[r2SCAN] ReCuAl2 (space group Fm-3m): ΔEf = -0.11 eV/atom
[r2SCAN+rVV10] Fe(OH)Cl2·H2O (space group P1): ΔEf = -1.16 eV/atom
[r2SCAN] SrSmAl4 (space group F-43m): ΔEf = -0.40 eV/atom
[r2SCAN] KNiIn₄ (space group P4/nbm, no. 125): ΔEf = -0.11 eV/atom